DFT results

| Crystal | Symmetry | Functional | Density of states at the Fermi energy [per eV per atom] |
|---|---|---|---|
| LaNi5H7 (lanthanum nickel hydride) | P6_3mc | r²SCAN | 0.31 |